Simulation summary

Compound  Space group  Functional  Result
tetragonal La₂Pt₃AuAs₄  P-4m2  r²SCAN  La 5d partial density of states at the Fermi level per eV per La atom 0.34; La 4f partial density of states at the Fermi level per eV per La atom 0.087; Pt 5d partial density of states at the Fermi level per eV per Pt atom 0.22; Au 5d partial density of states at the Fermi level per eV per Au atom 0.099; As 4s partial density of states at the Fermi level per eV per As atom 0.033; As 4p partial density of states at the Fermi level per eV per As atom 0.23
cubic MnFe₇  Im-3m  r²SCAN  ΔHf 0.06 eV/atom
Sc3HfCo8  R3m  r²SCAN  shear modulus 31.7 GPa; Young's modulus E 88.4 GPa; lateral contraction ratio ν 0.40; theoretical density 7.98 g/cm³; modulus of hydrostatic compression 143 GPa; AU 3.9
rhombohedral V₂Te₃  R-3c  r2SCAN+DMFT at 600 K with a fixed double counting  percentage of magnetic-ion-derived states at the poorer edge of the DMFT gap Eg, reported as 0 if Eg is zero or set by a wide band 0.00 %
trigonal CaPtNpO₆  P-31c  r²SCAN  main component Vzz of the EFG tensor at Ca -1.62 ×10²¹ V/m²; Ca quadrupolar asymmetry parameter ηQ 0.00; Ca quadrupolar coupling constant CQ (absolute value) 1.60 MHz; highest-frequency Ca NQR line 0.342 MHz; main component Vzz of the EFG tensor at O 10.9 ×10²¹ V/m²; O quadrupolar asymmetry parameter ηQ 0.46
TlAg2GaF6  R-3  r²SCAN  mean Tl Bader volume 27.0 Å³; mean Ag Bader volume 20.6 Å³; mean Ga Bader volume 6.4 Å³; mean F Bader volume 13.3 Å³
Mg2RhSi2  P4/mbm  r²SCAN  Rh 4d partial density of states at the Fermi level per eV per Rh atom 0.26; Si 3p partial density of states at the Fermi level per eV per Si atom 0.22
orthorhombic Ti₂MnIr₂AuGa₂  Pmm2  r²SCAN  g(EF) 0.24 per eV per atom